First-principles data

PBEsol run on Zr5Si3S (P63/mcm) finished: resistivity times mean free path = 27.1 10⁻¹⁶ Ω m², resistivity times mean free path, along the best axis = 18.7 10⁻¹⁶ Ω m², resistivity times mean free path, along the worst axis = 35.0 10⁻¹⁶ Ω m², spin polarisation of the current, negative for the minority spin = 0.0 %